Simulation summary

According to r²SCAN, AlVMo₂O₆ in #155 has a unit cell volume (hexagonal axes, 60 atoms) of 604.8 Å³.

At the r²SCAN+rVV10 level, Be3SiAs2Po2 in P-4m2 shows a unit cell volume (Z = 1) of 172.9 Å³.

According to PBEsol, W₃Te₄ in #148 has a unit cell volume (hexagonal axes, 42 atoms) of 1046 Å³.

At the r²SCAN+rVV10 level, SnS in #36 shows a unit cell volume (8 atoms) of 197.6 Å³ and a volume per atom of 24.70 Å³.